compound & space group & theory & incompressibility [GPa] \\
\hline
Sb2Si2Y5 & Cmce & r2SCAN+rVV10 & 65 \\
Au6Ca5La & Cmmm & r²SCAN & 58 \\
Ti3Zn4Al2 & C2/m & r²SCAN & 119 \\
InAl7N8 & Cm & r²SCAN & 199 \\